According to r²SCAN, rhombohedral Nb4W3 (space group #166) has a unit cell volume (hexagonal axes, Z = 3) of 354.9 Å³ and a volume per atom of 16.90 Å³.